Simulation summary

Task: estimate the rev-vdW-DF2 result for Ba2OsBiO6 (space group R-3) (remark: not the ground state).
Answer: magnetic moment 3.0 μB/formula unit

Task: estimate the GGA-PBE result for PdCo2 (space group P-3m1).
Answer: magnetic moment 3.79 μB/formula unit

Task: estimate the r²SCAN result for BaHo3Ir3 (space group P4/nmm) (remark: 4f moments left out; the magnetic order is undecided).
Answer: magnetic moment 0.24 μB/formula unit

Q: What does HSE give for MnTe6Ti2 (space group C2/m)?
A: The magnetic moment is 3.38 μB/formula unit.

Task: estimate the HSE result for Ca2CuFeO3Se (space group P4/nmm) (remark: other calculations of this phase find no net moment).
Answer: magnetic moment 5.00 μB/formula unit

Q: What does r2SCAN+rVV10 give for CoTa2F12·2H2O (space group P-1)?
A: The magnetic moment is 0.00 μB/formula unit.

Task: estimate the GGA-PBEsol result for C14 Laves phase MgZn2.
Answer: magnetic moment 0.00 μB/formula unit

Q: What does r²SCAN give for IrMn3 (space group P63/mmc)?
A: The magnetic moment is 4.01 μB/formula unit.

Task: estimate the r2SCAN+rVV10 result for AgPtRb (space group Aem2).
Answer: magnetic moment 0.00 μB/formula unit

Q: What does r2SCAN+U give for NiO6Sr2W (space group I4/m)?
A: The magnetic moment is 0.00 μB/formula unit.

Q: What does HSE give for AuSbSr2 (space group Fm-3m)?
A: The magnetic moment is 0.00 μB/formula unit.

Task: estimate the r2SCAN+rVV10 result for Be2MgSe3 (space group Cc).
Answer: magnetic moment 0.00 μB/formula unit

Q: What does r²SCAN give for YPaAl2C3 (space group P2/m)?
A: The magnetic moment is 0.00 μB/formula unit.

Q: What does GGA-PBEsol give for CrMnPt6 (space group P4/mmm) (remark: other calculations of this phase find no net moment)?
A: The magnetic moment is 6.71 μB/formula unit.

Q: What does HSE give for O8V3W (space group C2/m) (remark: another spin order may be lower)?
A: The magnetic moment is 5.00 μB/formula unit.

Q: What does r2SCAN+U give for La13O42OsTi10 (space group R3)?
A: The magnetic moment is 0.00 μB/formula unit.

Task: estimate the r²SCAN result for Mg3N5Nb2 (space group C2/m).
Answer: magnetic moment 0.00 μB/formula unit

Task: estimate the r2SCAN+rVV10 result for Ba2H2O (space group Pnma).
Answer: magnetic moment 0.00 μB/formula unit

Q: What does mTASK give for Ag3PrSb2 (space group P-3m1) (remark: another spin order may be lower)?
A: The magnetic moment is 2.19 μB/formula unit.

Task: estimate the GGA-PBEsol result for CdMn2Te3 (space group P-3m1).
Answer: magnetic moment 0.03 μB/formula unit

Task: estimate the PBE0 result for orthorhombic BaF2 (space group Pnma).
Answer: magnetic moment 0.00 μB/formula unit

Task: estimate the r²SCAN result for Ir3Ti2Zr3 (space group P63/mcm).
Answer: magnetic moment 0.00 μB/formula unit

Task: estimate the r²SCAN result for Mn4P2Zr (space group P42/mnm).
Answer: magnetic moment 0.00 μB/formula unit

Q: What does r²SCAN give for C4UW4 (space group I4/m) (remark: the magnetic order is undecided)?
A: The magnetic moment is 1.64 μB/formula unit.